Computed values

Zr3PtRhPdAlIn2 (#6); MACE-MPA-0 (machine-learned potential); volume of the conventional unit cell: 170.8 Å³; number of atoms in the cell: 9